Task: estimate the HSE06 result for RbYVBr6 in P-31c.
Answer: maximum absolute site-projected moment within V spheres 2.60 μB